First-principles data

[r²SCAN+rVV10 with HSE06 band edges] Ti2N(111) (P42/mnm)/GaF3(10-14) (R-3c) (remark: this method failed a lab check: a barrier's change between two metals on one substrate): electron barrier height = 0.561 eV, hole barrier height = 7.20 eV
[PBEsol] TiSiO4 (#30): lowest optical-branch frequency at the BZ center (negative for an imaginary mode) = 176.7 cm-1, relative permittivity εr (electronic contribution, averaged over directions) = 5.641, long-wavelength refractive index n∞ averaged over polarisation directions = 2.375
[PBEsol] Ca3Au2Bi2(151) (#65): work function Φ = 3.48 eV
[r²SCAN+rVV10 with HSE06 band edges] P213 CoSi(100) on Pnnm FeAs2(101) (remark: this method failed a lab check: a barrier's change between two metals on one substrate): electron barrier height = 0.88 eV, hole barrier height = 0.44 eV
[r2SCAN] LuCoC(001) (#131), terminated by half a layer of Lu, with CoC beneath: atom-projected moment m of the Co atoms closest to the surface = 1.24 Bohr magnetons
[r2SCAN] PuAlSiH (#187): principal EFG component Vzz at the H site = -0.07 ×10²¹ V/m², H quadrupolar asymmetry parameter ηQ = 0.42, H NQCC (absolute value) = 0.0046 MHz, H NQR frequency ν_NQR (highest line) = 0.004 MHz
[r2SCAN] BaAgCu2F8 (#82): local magnetic moment on Ag = -0.13 Bohr magnetons
[LAK] rock salt EuS (#225): bulk modulus B0 = 55 GPa [observed: bulk modulus = 60 GPa]